DFT results

At the r2SCAN + spin-orbit coupling level, electron transport in tetragonal In2TeSe2 (space group #109) shows a thermoelectric power at 300 K and a carrier density of 1e+18 cm⁻³ of -290 μV/K, a thermoelectric power at 300 K and a carrier density of 1e+19 cm⁻³ of -119 μV/K and a thermoelectric power at 300 K and a carrier density of 1e+20 cm⁻³ of -34 μV/K. At the r2SCAN + spin-orbit coupling level, electron transport in orthorhombic potassium calcium fluoride (space group #62) shows a thermoelectric power at 300 K and a carrier density of 1e+18 cm⁻³ of -420 μV/K, a thermoelectric power at 300 K and a carrier density of 1e+19 cm⁻³ of -228 μV/K and a thermoelectric power at 300 K and a carrier density of 1e+20 cm⁻³ of -76 μV/K. According to HSE06 + spin-orbit coupling, holes in LBO (LiB3O5) (space group Pna21) has a thermoelectric power at 300 K and a carrier density of 1e+18 cm⁻³ of 695 μV/K, a thermoelectric power at 300 K and a carrier density of 1e+19 cm⁻³ of 497 μV/K, a thermoelectric power at 300 K and a carrier density of 1e+20 cm⁻³ of 301 μV/K and a thermoelectric power at 300 K and a carrier density of 1e+21 cm⁻³ of 119 μV/K. According to r2SCAN + spin-orbit coupling, electron transport in orthorhombic molybdenum chromium silicide (MoCr2Si6) (space group #21) (remark: The undoped crystal's own electrons and holes change the coefficient by 10 μV/K or more up to 10¹⁹ per cm³ at 600 K and up to 10²⁰ at 900 K, and the second set's often at heavier doping and lower temperature too. Those values, of which some even have their sign reversed, hang on the gap, and on giving electrons and holes the same relaxation time. HSE06 gives these bands a gap of 1.10 eV) has a thermoelectric power at 300 K and a carrier density of 1e+18 cm⁻³ of -550 μV/K, a thermoelectric power at 300 K and a carrier density of 1e+19 cm⁻³ of -354 μV/K, a thermoelectric power at 300 K and a carrier density of 1e+20 cm⁻³ of -175 μV/K and a thermoelectric power at 300 K and a carrier density of 1e+21 cm⁻³ of -60 μV/K. At the r2SCAN + spin-orbit coupling level, holes in tetragonal ordered PtSe0.25S0.75 (space group #115) (remark: The undoped crystal's own electrons and holes change the coefficient by 10 μV/K or more up to 10¹⁸ per cm³ at 600 K and up to 10¹⁹ at 900 K, and the second set's often at heavier doping and lower temperature too. Those values hang on the gap, and on giving electrons and holes the same relaxation time. r2SCAN usually makes a gap too narrow. HSE06 gives these bands a gap of 1.44 eV) shows a thermoelectric power at 300 K and a carrier density of 1e+18 cm⁻³ of 492 μV/K, a thermoelectric power at 300 K and a carrier density of 1e+19 cm⁻³ of 300 μV/K, a thermoelectric power at 300 K and a carrier density of 1e+20 cm⁻³ of 160 μV/K and a thermoelectric power at 300 K and a carrier density of 1e+21 cm⁻³ of 88 μV/K. At the HSE06 + spin-orbit coupling level, holes in monoclinic CoSb2 (space group P21/c) shows a thermoelectric power at 300 K and a carrier density of 1e+18 cm⁻³ of 8 μV/K, a thermoelectric power at 300 K and a carrier density of 1e+19 cm⁻³ of 9 μV/K, a thermoelectric power at 300 K and a carrier density of 1e+20 cm⁻³ of 17 μV/K and a thermoelectric power at 300 K and a carrier density of 1e+21 cm⁻³ of 23 μV/K. At the r2SCAN + spin-orbit coupling level, holes in trigonal Ba3Ge6O9N4 (space group #143) (remark: The holes are so heavy that they may hop rather than move in bands, which the calculation assumes) shows a thermoelectric power at 300 K and a carrier density of 1e+18 cm⁻³ of 765 μV/K, a thermoelectric power at 300 K and a carrier density of 1e+19 cm⁻³ of 566 μV/K, a thermoelectric power at 300 K and a carrier density of 1e+20 cm⁻³ of 367 μV/K and a thermoelectric power at 300 K and a carrier density of 1e+21 cm⁻³ of 165 μV/K. At the r2SCAN + spin-orbit coupling level, holes in Ba2TiOF6 (space group Cc) shows a thermoelectric power at 300 K and a carrier density of 1e+18 cm⁻³ of 692 μV/K, a thermoelectric power at 300 K and a carrier density of 1e+19 cm⁻³ of 493 μV/K, a thermoelectric power at 300 K and a carrier density of 1e+20 cm⁻³ of 293 μV/K and a thermoelectric power at 300 K and a carrier density of 1e+21 cm⁻³ of 80 μV/K. At the r2SCAN + spin-orbit coupling level, electrons in rutile GeO2 (space group P42/mnm) shows a thermoelectric power at 300 K and a carrier density of 1e+18 cm⁻³ of -324 μV/K, a thermoelectric power at 300 K and a carrier density of 1e+19 cm⁻³ of -144 μV/K and a thermoelectric power at 300 K and a carrier density of 1e+20 cm⁻³ of -39 μV/K. At the r2SCAN + spin-orbit coupling level, electron transport in tetragonal AgGeBO4 (space group #82) shows a thermoelectric power at 300 K and a carrier density of 1e+18 cm⁻³ of -378 μV/K, a thermoelectric power at 300 K and a carrier density of 1e+19 cm⁻³ of -190 μV/K and a thermoelectric power at 300 K and a carrier density of 1e+20 cm⁻³ of -57 μV/K. According to HSE06 + spin-orbit coupling, holes in monoclinic Li3ScB2O6 (space group #14) has a thermoelectric power at 300 K and a carrier density of 1e+18 cm⁻³ of 704 μV/K, a thermoelectric power at 300 K and a carrier density of 1e+19 cm⁻³ of 506 μV/K, a thermoelectric power at 300 K and a carrier density of 1e+20 cm⁻³ of 312 μV/K and a thermoelectric power at 300 K and a carrier density of 1e+21 cm⁻³ of 141 μV/K. According to HSE06 + spin-orbit coupling, holes in RbPt2Se3 (space group R-3m) has a thermoelectric power at 300 K and a carrier density of 1e+18 cm⁻³ of 599 μV/K, a thermoelectric power at 300 K and a carrier density of 1e+19 cm⁻³ of 402 μV/K, a thermoelectric power at 300 K and a carrier density of 1e+20 cm⁻³ of 213 μV/K and a thermoelectric power at 300 K and a carrier density of 1e+21 cm⁻³ of 72 μV/K. At the r2SCAN + spin-orbit coupling level, electron transport in hexagonal tungsten ditelluride (space group #187) (remark: The undoped crystal's own electrons and holes change the coefficient by 10 μV/K or more up to 10¹⁹ per cm³ at 900 K, and the second set's often at heavier doping and lower temperature too. Those values hang on the gap, and on giving electrons and holes the same relaxation time. r2SCAN usually makes a gap too narrow) shows a thermoelectric power at 300 K and a carrier density of 1e+18 cm⁻³ of -580 μV/K, a thermoelectric power at 300 K and a carrier density of 1e+19 cm⁻³ of -383 μV/K, a thermoelectric power at 300 K and a carrier density of 1e+20 cm⁻³ of -197 μV/K and a thermoelectric power at 300 K and a carrier density of 1e+21 cm⁻³ of -62 μV/K. According to HSE06 + spin-orbit coupling, electron transport in tetragonal AlAgGeO4 (space group #82) has a thermoelectric power at 300 K and a carrier density of 1e+18 cm⁻³ of -379 μV/K, a thermoelectric power at 300 K and a carrier density of 1e+19 cm⁻³ of -191 μV/K and a thermoelectric power at 300 K and a carrier density of 1e+20 cm⁻³ of -57 μV/K. At the HSE06 + spin-orbit coupling level, electrons in Sr2Mg3H10 (space group C2/m) shows a thermoelectric power at 300 K and a carrier density of 1e+18 cm⁻³ of -513 μV/K, a thermoelectric power at 300 K and a carrier density of 1e+19 cm⁻³ of -317 μV/K, a thermoelectric power at 300 K and a carrier density of 1e+20 cm⁻³ of -132 μV/K and a thermoelectric power at 300 K and a carrier density of 1e+21 cm⁻³ of -35 μV/K. According to HSE06 + spin-orbit coupling, electron transport in triclinic yttrium zirconium oxide (Y4Zr3O12) (space group #2) has a thermoelectric power at 300 K and a carrier density of 1e+18 cm⁻³ of -581 μV/K, a thermoelectric power at 300 K and a carrier density of 1e+19 cm⁻³ of -384 μV/K, a thermoelectric power at 300 K and a carrier density of 1e+20 cm⁻³ of -198 μV/K and a thermoelectric power at 300 K and a carrier density of 1e+21 cm⁻³ of -70 μV/K. At the HSE06 + spin-orbit coupling level, electron transport in trigonal ordered Cd0.25Zn0.75O (space group #156) shows a thermoelectric power at 300 K and a carrier density of 1e+18 cm⁻³ of -310 μV/K, a thermoelectric power at 300 K and a carrier density of 1e+19 cm⁻³ of -134 μV/K and a thermoelectric power at 300 K and a carrier density of 1e+20 cm⁻³ of -36 μV/K. According to HSE06 + spin-orbit coupling, holes in tetragonal copper(I) vanadate (space group #121) has a thermoelectric power at 300 K and a carrier density of 1e+18 cm⁻³ of 697 μV/K, a thermoelectric power at 300 K and a carrier density of 1e+19 cm⁻³ of 499 μV/K, a thermoelectric power at 300 K and a carrier density of 1e+20 cm⁻³ of 305 μV/K and a thermoelectric power at 300 K and a carrier density of 1e+21 cm⁻³ of 135 μV/K. According to HSE06 + spin-orbit coupling, electron transport in tetragonal barium copper sulfur fluoride (space group #129) has a thermoelectric power at 300 K and a carrier density of 1e+18 cm⁻³ of -429 μV/K, a thermoelectric power at 300 K and a carrier density of 1e+19 cm⁻³ of -236 μV/K and a thermoelectric power at 300 K and a carrier density of 1e+20 cm⁻³ of -81 μV/K. According to r2SCAN + spin-orbit coupling, electron transport in monoclinic gallium selenide (Ga2Se5) (space group #12) has a thermoelectric power at 300 K and a carrier density of 1e+18 cm⁻³ of -408 μV/K, a thermoelectric power at 300 K and a carrier density of 1e+19 cm⁻³ of -219 μV/K, a thermoelectric power at 300 K and a carrier density of 1e+20 cm⁻³ of -83 μV/K and a thermoelectric power at 300 K and a carrier density of 1e+21 cm⁻³ of -26 μV/K. According to r2SCAN + spin-orbit coupling, electron transport in orthorhombic potassium nickel sulfide (K2Ni3S4) (space group #70) (remark: The undoped crystal's own electrons and holes change the coefficient by 10 μV/K or more up to 10¹⁹ per cm³ at 900 K, and the second set's often at heavier doping and lower temperature too. Those values hang on the gap, and on giving electrons and holes the same relaxation time. r2SCAN usually makes a gap too narrow. HSE06 gives these bands a gap of 2.20 eV) has a thermoelectric power at 300 K and a carrier density of 1e+18 cm⁻³ of -679 μV/K, a thermoelectric power at 300 K and a carrier density of 1e+19 cm⁻³ of -481 μV/K, a thermoelectric power at 300 K and a carrier density of 1e+20 cm⁻³ of -286 μV/K and a thermoelectric power at 300 K and a carrier density of 1e+21 cm⁻³ of -102 μV/K. According to r2SCAN + spin-orbit coupling, electrons in Na2ZnGe2S6 (space group Cc) has a thermoelectric power at 300 K and a carrier density of 1e+18 cm⁻³ of -536 μV/K, a thermoelectric power at 300 K and a carrier density of 1e+19 cm⁻³ of -340 μV/K, a thermoelectric power at 300 K and a carrier density of 1e+20 cm⁻³ of -160 μV/K and a thermoelectric power at 300 K and a carrier density of 1e+21 cm⁻³ of -22 μV/K. According to HSE, holes in rhombohedral thallium dysprosium selenide (TlDySe2) (space group #166) has a thermoelectric power at 300 K and a carrier density of 1e+18 cm⁻³ of 330 μV/K, a thermoelectric power at 300 K and a carrier density of 1e+19 cm⁻³ of 149 μV/K and a thermoelectric power at 300 K and a carrier density of 1e+20 cm⁻³ of 42 μV/K. At the r2SCAN + spin-orbit coupling level, electrons in Y2MgSe4 (space group Fd-3m) shows a thermoelectric power at 300 K and a carrier density of 1e+18 cm⁻³ of -373 μV/K, a thermoelectric power at 300 K and a carrier density of 1e+19 cm⁻³ of -186 μV/K and a thermoelectric power at 300 K and a carrier density of 1e+20 cm⁻³ of -58 μV/K. At the HSE06 + spin-orbit coupling level, holes in orthorhombic sodium scandium chloride (NaScCl4) (space group #60) (remark: The holes are so heavy that they may hop rather than move in bands, which the calculation assumes) shows a thermoelectric power at 300 K and a carrier density of 1e+18 cm⁻³ of 673 μV/K, a thermoelectric power at 300 K and a carrier density of 1e+19 cm⁻³ of 475 μV/K, a thermoelectric power at 300 K and a carrier density of 1e+20 cm⁻³ of 282 μV/K and a thermoelectric power at 300 K and a carrier density of 1e+21 cm⁻³ of 125 μV/K. According to HSE06 + spin-orbit coupling, holes in monoclinic AgNbP2O8 (space group #12) (remark: The holes are so heavy that they may hop rather than move in bands, which the calculation assumes) has a thermoelectric power at 300 K and a carrier density of 1e+18 cm⁻³ of 781 μV/K, a thermoelectric power at 300 K and a carrier density of 1e+19 cm⁻³ of 582 μV/K, a thermoelectric power at 300 K and a carrier density of 1e+20 cm⁻³ of 384 μV/K and a thermoelectric power at 300 K and a carrier density of 1e+21 cm⁻³ of 187 μV/K. At the r2SCAN + spin-orbit coupling level, electrons in SmBi2O4I (space group P4/mmm) shows a thermoelectric power at 300 K and a carrier density of 1e+18 cm⁻³ of -332 μV/K, a thermoelectric power at 300 K and a carrier density of 1e+19 cm⁻³ of -151 μV/K and a thermoelectric power at 300 K and a carrier density of 1e+20 cm⁻³ of -42 μV/K. At the r2SCAN + spin-orbit coupling level, holes in monoclinic lead sulfide (Pb6S5) (space group #12) (remark: The undoped crystal's own electrons and holes change the coefficient by 10 μV/K or more up to 10²⁰ per cm³ at 300 K, up to 10²⁰ at 600 K and up to 10²¹ at 900 K, and the second set's often at heavier doping and lower temperature too. Those values, of which some even have their sign reversed, hang on the overlap, and on giving electrons and holes the same relaxation time. r2SCAN can close a real gap. HSE06 gives these bands no gap) shows a thermoelectric power at 300 K and a carrier density of 1e+18 cm⁻³ of -15 μV/K, a thermoelectric power at 300 K and a carrier density of 1e+19 cm⁻³ of -14 μV/K, a thermoelectric power at 300 K and a carrier density of 1e+20 cm⁻³ of 5 μV/K and a thermoelectric power at 300 K and a carrier density of 1e+21 cm⁻³ of 27 μV/K. At the r2SCAN + spin-orbit coupling level, electrons in normal spinel Mg2TiO4 (space group Fd-3m) (remark: The electrons are so heavy that they may hop rather than move in bands, which the calculation assumes) shows a thermoelectric power at 300 K and a carrier density of 1e+18 cm⁻³ of -862 μV/K, a thermoelectric power at 300 K and a carrier density of 1e+19 cm⁻³ of -663 μV/K, a thermoelectric power at 300 K and a carrier density of 1e+20 cm⁻³ of -466 μV/K and a thermoelectric power at 300 K and a carrier density of 1e+21 cm⁻³ of -273 μV/K. According to HSE06 + spin-orbit coupling, holes in monoclinic Ca3Si2P4 (space group #14) has a thermoelectric power at 300 K and a carrier density of 1e+18 cm⁻³ of 451 μV/K, a thermoelectric power at 300 K and a carrier density of 1e+19 cm⁻³ of 257 μV/K, a thermoelectric power at 300 K and a carrier density of 1e+20 cm⁻³ of 92 μV/K and a thermoelectric power at 300 K and a carrier density of 1e+21 cm⁻³ of 33 μV/K. At the r2SCAN + spin-orbit coupling level, electron transport in tetragonal barium cadmium antimonide (BaCdSb2) (space group #139) (remark: The undoped crystal's own electrons and holes change the coefficient by 10 μV/K or more up to 10²⁰ per cm³ at 300 K, up to 10²⁰ at 600 K and up to 10²⁰ at 900 K, and the second set's often at heavier doping and lower temperature too. Those values hang on the overlap, and on giving electrons and holes the same relaxation time. r2SCAN can close a real gap) shows a thermoelectric power at 300 K and a carrier density of 1e+19 cm⁻³ of -2 μV/K. At the r2SCAN + spin-orbit coupling level, electron transport in monoclinic calcium selenite (space group #14) shows a thermoelectric power at 300 K and a carrier density of 1e+18 cm⁻³ of -598 μV/K, a thermoelectric power at 300 K and a carrier density of 1e+19 cm⁻³ of -400 μV/K, a thermoelectric power at 300 K and a carrier density of 1e+20 cm⁻³ of -206 μV/K and a thermoelectric power at 300 K and a carrier density of 1e+21 cm⁻³ of -69 μV/K.